DFT results

HSE06 + spin-orbit coupling run on Ag2CdSnTe4 (I-42m), electrons finished: maximum S²σ/τ at 300 K for abs(S) ≥ 100 μV/K = 0.93 ×10¹⁰ W/(m K² s), maximum S²σ/τ at 600 K for abs(S) ≥ 100 μV/K = 11 ×10¹⁰ W/(m K² s)
r2SCAN+rVV10 run on RbMgInCl6 (P312) finished: volume per atom = 29 Å^3/atom
MACE-MPA-0 (machine-learned potential) run on Co3Mo3Pt2 (Pmm2) finished: formation enthalpy = 0.0 eV atom⁻¹
r2SCAN run on LaY3Po4 (Pm-3m) finished: theoretical band gap = 0.0 eV